MACE-MPA-0 (machine-learned potential) gives PtCoRuNb (Pmmm) an atomic volume of 14 Å^3/atom.

r2SCAN predicts that SnNi2Ca (P63/mmc) has a shear modulus of elasticity of 34.2 GPa, a modulus of elasticity of 87.9 GPa, a Poisson ratio (ν) of 0.28, a mass density of 5.82 g cm⁻³, an inverse volume compressibility of 60.0 GPa and an A^U of 2.1.